Within r2SCAN+U, Cr3BO6 (Pnma) (T = 600 K) is found to have a κL,a of 15 W/(m K), a b-axis lattice thermal conductivity of 15 W/(m K) and a phonon thermal conductivity parallel to c of 15 W/(m K).